According to PBE, ordered Ba0.5Ca0.5Al4 in C2/m has a conventional cell volume of 451.6 Å³, a number of atoms in the cell of 20 and a volume per atom of 22.58 Å³.
According to r2SCAN+rVV10, Ca2CuO2Br2 in I4/mmm has a volume of the unit cell (14 atoms) of 254.2 Å³.
According to optB86b-vdW, ScHf3N2S2 in P3m1 has a conventional cell volume of 113.5 Å³ and a number of formula units Z of 1.
At the r²SCAN level, Mg2IrAl in P63/mmc shows a unit cell volume of 138.5 Å³ and a number of formula units Z of 2.
According to PBEsol, In4AlP3SbAs in P1 has a conventional cell volume of 264.7 Å³ and a number of formula units Z of 1.
According to HSE06, Ta8Sb in I4/mmm has a unit cell volume of 331.9 Å³ and a number of formula units Z of 2.
According to r²SCAN, PdSbO4 in P21/c has a unit cell volume (Z = 2) of 139.8 Å³.
According to r2SCAN+D3(BJ), bcc Ar in Im-3m has a cell volume (2 atoms) of 76.15 Å³ and a volume per atom of 38.07 Å³.
At the r²SCAN level, InTi3S6 in R-3 shows a cell volume (hexagonal axes, 30 atoms) of 697.2 Å³.
According to PBEsol, YLiSTe in R-3m has a unit-cell volume (hexagonal axes) of 580.7 Å³ and a number of formula units Z of 6.
According to r²SCAN, LaMnSiN3 in Cm has a unit cell volume of 317.3 Å³ and a number of atoms in the cell of 24.
At the PET-OMat-S (machine-learned potential) level, CaCuAl in P-6m2 (remark: doubtful: it relaxed to a cell whose proportions differ from the given one's by over 8%) shows a volume of the unit cell of 63.25 Å³ and a number of atoms in the cell of 3.
At the PBE level, SrCoNi4As3 in Cmcm shows a conventional cell volume of 545.8 Å³ and a number of atoms in the cell of 36.
According to r2SCAN+U, NaMgNpCl6 in P-31c has a volume of the conventional unit cell (18 atoms) of 483.7 Å³ and a volume per atom of 26.87 Å³.
According to r²SCAN, LaZrAs2 in R-3m has a volume of the unit cell (hexagonal axes, 12 atoms) of 292.1 Å³.
At the r²SCAN level, SnSi4O9 in C2 shows a cell volume (Z = 2) of 312.4 Å³ and a volume per atom of 11.16 Å³.